Simulation summary

Task: estimate the DFT (r2SCAN) result for LiAgTc₂O₈ (lithium silver technetium oxide) in #164.
Answer: energy separation between the two highest valence bands 0.00 eV

Q: What does r²SCAN+rVV10 give for C23H40N2O5 in P1?
A: The energy separation between the two highest valence bands is 0.28 eV.